Calculated properties

- Ca3Cu2Al7 (R-3m): DFT-r2SCAN real dielectric function ε1(633 nm) -6.8, ε″(633 nm) 21